Computed values

1. Cr2Rh3Pt4 in C2/m, (001) surface, 15.3 Å film: r²SCAN (remark: not the ground state; doubtful) work function 4.65 eV
2. SiSe₂ in No. 14, Siᵢ center: r2SCAN+rVV10 with HSE06 band edges zero phonon line (electron capture at charge +1) 2.16 eV, relaxation energy (electron capture at charge +1) 0.52 eV, mean phonon energy (electron capture at charge +1) 31 meV, lower bound on the Huang Rhys factor (electron capture at charge +1) 16.4, classical barrier to nonradiative capture (electron capture at charge +1) 1.31 eV, emission peak if radiative (electron capture at charge +1) 1.65 eV
3. PbGa₂NpBr₈ in No. 10: r2SCAN+rVV10 formation energy -1.08 eV per atom
4. Y₂WO₆(010) surface in No. 19, a half layer of Y termination above 4 O, 3 O, YO, Y, 3 O, W₂O, W₂O, 3 O, Y, YO, 3 O, 4 O, 4 Y and 4 O, from the bulk band edges: r²SCAN surface electron affinity 2.29 eV
5. NiAl₂ in No. 139: r²SCAN absorption of a small sphere in water (400 to 700 nm) 19 μm²/μm³, absorption of a small sphere in water (700 to 1350 nm) 7.0 μm²/μm³
6. Ta2CuGa3 in P63/mmc: r²SCAN bulk modulus 182 GPa
7. Cs₂AgRhBr₆ in No. 225: HSE06 calculated band gap 1.54 eV
8. SiC(110) [F-43m]/RuSb₂(110) interface: r2SCAN+rVV10 work of separation 1.98 J/m², shortest distance across 2.23 Å, interface dipole 0.77 eV
9. Sc2HfGaC in P4/mmm: PBEsol lowest optical phonon at the zone centre (negative if imaginary) 118.7 cm⁻¹
10. CrMn₆P₄ in No. 187: r²SCAN field gradient Vzz (Cr) 1.62 ×10²¹ V/m², field gradient's asymmetry (Cr) 0.00, quadrupole coupling size (Cr) 5.87 MHz, highest NQR line (Cr) 2.94 MHz
11. MgPdZn₂ in No. 139: r²SCAN plasma frequency 6.87 eV, rms Fermi velocity 11.5 ×10⁵ m/s, resistivity times mean free path 12.3 ×10⁻¹⁶ Ω m², lowest plasma frequency 5.21 eV, highest plasma frequency 7.56 eV, resistivity times mean free path along best axis 10.7 ×10⁻¹⁶ Ω m²
12. BaCd2P2 in P-3m1, at 300 K: r2SCAN+rVV10 lattice thermal conductivity 5.6 W/(m K), isotopically pure lattice thermal conductivity 5.8 W/(m K), lattice thermal conductivity in 100 nm grains 3.4 W/(m K), lattice thermal diffusivity 3.6 mm²/s, isochoric heat capacity 1.55 MJ/(m³ K), heat capacity weighted anharmonic linewidth percent of frequency 1.2
13. HfCo3B2 in P6/mmm, (10-11) surface, ending in half a plane of Co over B: r²SCAN outer atoms move out from slab middle (Co) -0.27 Å
14. Ti₂CrPtN in No. 123: r²SCAN interband ε2 (3 eV) 17, interband ε2 (5 eV) 10
15. Ti2VSiP5 in P3m1: r2SCAN+rVV10 net magnetic moment 0.00 μB per atom
16. RhIrPt in No. 59: r²SCAN bulk modulus 308 GPa
17. α-MgH₂ in No. 136, structure from r2SCAN relaxation: G₀W₀@r2SCAN calculated least direct gap 7.26 eV
18. Y5Pd2Te2 in Cmce: r2SCAN+rVV10 formation energy -1.10 eV per atom
19. InAlTeO₆ in No. 150, partner: Ag(001): r²SCAN work of adhesion to Ag(001) by r2SCAN 1.16 J/m², wetting ratio with Ag(001) by r2SCAN 0.58, energy of the interface with Ag(001) by r2SCAN 1.72 J/m²
20. Ho₂Be₂SiO₇ in No. 113: r²SCAN formation energy -3.48 eV per atom
21. MgInSnSb in No. 99: HSE06 (remark: doubtful: it includes the strain energy of another functional's geometry) formation energy -0.01 eV per atom
22. PtRu gate electrode on a-HfSiO₄: r²SCAN (remark: a learned potential made the glass) work function of the parted electrode 5.00 eV, unrelaxed work of separation 0.891 J/m²
23. Rb₂YBiS₄ in No. 10: r2SCAN+rVV10 formation energy -1.56 eV per atom
24. LaCuGa in No. 12: SevenNet-l3i5 (machine-learned potential) (remark: without LO-TO splitting) highest zone-center phonon frequency 174 cm⁻¹
25. orthorhombic LuFeO₃: BLYP (remark: in its own antiferromagnetic order) net magnetic moment 0.00 μB per atom [measured: saturation moment per atom = 0.0108 μB (orthoferrite, in a saturating field, weak ferromagnetic moment of canted antiferromagnet)]
26. RhNi2Ag3 in P4/mmm: LDA net magnetic moment 0.16 μB per atom
27. Sr₂BiSnO₆ in No. 14: r²SCAN unscreened plasma energy of free electrons 2.23 eV, least unscreened plasma energy over polarisations 2.01 eV, lowest plasmon 1.10 eV, interband onset 2.10 eV, width of clear window above plasmon 0.99 eV, sunlight absorbed by an opaque piece 80 %
28. RhSb₂O₆ in No. 136: r²SCAN states at the Fermi level 0.21 per eV per atom
29. InHfTaO₆ in No. 163: r²SCAN electron mass (in the ab plane) 0.78 m_e, electron mass (along c) 0.99 m_e
30. C₄H₅N₃BrCl in No. 2: HSE06 calculated band gap 3.36 eV
31. Mg₃NiRh₂Sn₃ in No. 189: r²SCAN states at the Fermi level per eV per atom of its element (Ni 3d) 0.40, states at the Fermi level per eV per atom of its element (Rh 4d) 0.50, states at the Fermi level per eV per atom of its element (Sn 5s) 0.070, states at the Fermi level per eV per atom of its element (Sn 5p) 0.36
32. PbBeCrF₆ in No. 1: r2SCAN+U energy above hull 64 meV/atom, density 5.09 g/cm³, formation energy with spin-orbit coupling -2.861 eV/atom